Computed values

Task: estimate the PBE result for tetragonal Hf1 O4 Sn1 in P-4m2.
Answer: unit-cell volume (6 atoms) 70.66 Å³

Task: estimate the PET-OMat-S (machine-learned potential) result for rhombohedral Au1 Ir1 Se2 in R-3m.
Answer: volume of the unit cell (hexagonal axes) 275.8 Å³ and number of atoms in the cell 12

Task: estimate the r²SCAN result for rhombohedral C3 Si4 Sn3 in R3m.
Answer: unit cell volume (hexagonal axes, Z = 3) 538.2 Å³

Q: What does MS2 give for RbBr3 in R-3m?
A: The volume of the conventional unit cell (hexagonal axes, 12 atoms) is 636.3 Å³ and the volume per atom is 53.02 Å³.

Task: estimate the r²SCAN result for La3Re2O10 in C2/m.
Answer: cell volume V 399.9 Å³ and number of atoms in the cell 30

Task: estimate the PET-OMat-S (machine-learned potential) result for CsNiFeAs2 in I-4m2.
Answer: unit cell volume (Z = 2) 223.6 Å³

Q: What does PBE give for hexagonal As1 Cl2 K1 Ti1 in P-6m2?
A: The volume of the unit cell is 141.5 Å³ and the number of formula units Z is 1.

Q: What does r²SCAN give for tetragonal ordered CdSe₀.₅Te₀.₅ in P4/nmm?
A: The unit-cell volume is 205.6 Å³, the number of atoms in the cell is 8 and the volume per atom is 25.70 Å³.

Task: estimate the r2SCAN+rVV10 result for tetragonal Br5 In1 Na4 in I4/m.
Answer: cell volume 559.2 Å³ and number of atoms in the cell 20

Q: What does r2SCAN+SOC give for TaNbCSn in P-3m1?
A: The unit cell volume is 126.2 Å³ and the number of atoms in the cell is 8.

Task: estimate the r2SCAN+rVV10 result for orthorhombic Bi1 Hf1 Ni1 in Pmma.
Answer: unit cell volume (Z = 2) 130.8 Å³ and volume per atom 21.80 Å³

Q: What does r²SCAN give for tetragonal Li1 Pd1 Ru1 Sb1 in P4/nmm?
A: The conventional cell volume (Z = 2) is 120.1 Å³.

Task: estimate the HSEsol result for tetragonal As32 Cd16 Ge15 Te1 in P-4.
Answer: unit cell volume (Z = 1) 1604 Å³

Task: estimate the r2SCAN+rVV10 result for tetragonal Ge1 S1 Y1 in P4/nmm.
Answer: conventional cell volume (Z = 2) 124.3 Å³

Task: estimate the rev-vdW-DF2 result for trigonal Ag1 Ga2 Pt2 in P-3m1.
Answer: unit cell volume 86.73 Å³, number of formula units Z 1 and volume per atom 17.35 Å³

Task: estimate the PBEsol result for L12 NiPt₃ in Pm-3m.
Answer: unit cell volume 55.94 Å³ and number of atoms in the cell 4

Q: What does r2SCAN+rVV10 give for C12H8N2O6S in Pmn21?
A: The volume of the unit cell is 600.9 Å³ and the number of atoms in the cell is 58.

Q: What does MACE-MPA-0 (machine-learned potential) give for C54-titanium disilicide?
A: The conventional cell volume is 335.9 Å³ and the number of atoms in the cell is 24.

Q: What does r²SCAN give for CaAl2HfO6 in P21/m?
A: The unit cell volume is 195.8 Å³, the number of formula units Z is 2 and the volume per atom is 9.790 Å³.

Task: estimate the r²SCAN result for rhombohedral B2 Ga1 O6 Sr1 in R-3.
Answer: conventional cell volume (hexagonal axes) 339.7 Å³ and number of atoms in the cell 30

Task: estimate the MACE-MPA-0 (machine-learned potential) result for rhombohedral C5 Hf2 Nb1 Ti2 in R3m.
Answer: volume of the unit cell (hexagonal axes) 342.6 Å³ and number of formula units Z 3

Task: estimate the PBEsol result for B2 cobalt monosilicide.
Answer: cell volume V 20.78 Å³, number of formula units Z 1 and volume per atom 10.39 Å³

Task: estimate the mBEEF result for monoclinic Cl2 F4 K1 Rb1 Ti1 in Cm.
Answer: volume of the unit cell 375.7 Å³, number of atoms in the cell 18 and volume per atom 20.87 Å³

Task: estimate the optB88-vdW result for CoSb2O6 in P42/mnm.
Answer: unit-cell volume (Z = 2) 209.5 Å³ and volume per atom 11.64 Å³

Task: estimate the r²SCAN result for Ce2S3F in Ibam.
Answer: volume of the unit cell 567.4 Å³, number of atoms in the cell 24 and volume per atom 23.64 Å³

Task: estimate the PBEsol result for monoclinic Br5 Cs2 I1 Th1 in Cm.
Answer: unit cell volume (Z = 2) 707.8 Å³ and volume per atom 39.32 Å³

Q: What does r2SCAN+D4 give for orthorhombic H1 N2 O2 P1 Ra2 in P2₁2₁2₁?
A: The volume of the unit cell (Z = 4) is 501.8 Å³.

Q: What does GFN1-xTB (tight binding) give for SnSi5C6 in P31m?
A: The cell volume (12 atoms) is 138.9 Å³.

Task: estimate the PBE+U result for monoclinic Cu2 O11 V4 in C2/m.
Answer: unit cell volume (34 atoms) 392.7 Å³

Q: What does PBEsol give for L12 Pt3In in Pm-3m?
A: The unit cell volume is 63.65 Å³ and the number of formula units Z is 1.

Task: estimate the r²SCAN result for orthorhombic Ge5 S1 Te4 in Imm2.
Answer: volume of the unit cell 529.9 Å³ and number of formula units Z 2

Q: What does MACE-MPA-0 (machine-learned potential) give for rhombohedral C1 N4 Nb1 Ti4 in R3m?
A: The unit cell volume (hexagonal axes) is 297.4 Å³ and the number of atoms in the cell is 30.